First-principles data

W₂N (P6₃/mmc, no. 194), 300 K
functional: r²SCAN
remark: metallic, and in good metals electrons carry most of the heat; the lattice part leaves out scattering by electrons, so may be too high
electronic thermal conductivity LσT at 300 K (Wiedemann–Franz): 33 W/mK
a-axis lattice thermal conductivity: 160 W/mK
lattice thermal conductivity along the b axis: 160 W/mK
c-axis lattice thermal conductivity: 46 W/mK

Y₃GaN (Pm3̄m, no. 221)
functional: r²SCAN
remark: metallic, and in good metals electrons carry most of the heat
electronic thermal conductivity LσT at 300 K (Wiedemann–Franz): 27 W/mK
B/G: 1.33
v_l: 5.89 km s⁻¹
transverse sound velocity: 3.61 km s⁻¹
mean sound speed: 3.99 km s⁻¹
Debye temperature: 428 K
κ_ph,min: 0.95 W/mK

Sc₂NiCu (Fm3̄m, no. 225)
functional: r²SCAN
remark: metallic, and in good metals electrons carry most of the heat
electronic thermal conductivity LσT at 300 K (Wiedemann–Franz): 45 W/mK
B/G: 2.47
v_l: 5.49 km s⁻¹
transverse sound velocity: 2.81 km s⁻¹
mean sound speed: 3.15 km s⁻¹
Debye temperature: 371 K
κ_ph,min: 0.97 W/mK

Ca₂Pt₃Sb (R3̄m, no. 166)
functional: r²SCAN
remark: metallic, and in good metals electrons carry most of the heat
electronic thermal conductivity LσT at 300 K (Wiedemann–Franz): 54 W/mK
B/G: 2.31
v_l: 4.20 km s⁻¹
transverse sound velocity: 2.20 km s⁻¹
mean sound speed: 2.46 km s⁻¹
Debye temperature: 271 K
κ_ph,min: 0.65 W/mK